Calculated properties

Compound & Space group & System & Method & Volume [Å³ per atom] \\
\hline
tetragonal Al$_{2}$InAg$_{3}$Se$_{6}$ & I$\bar{4}$ & at 6 GPa & r²SCAN & 23.5 \\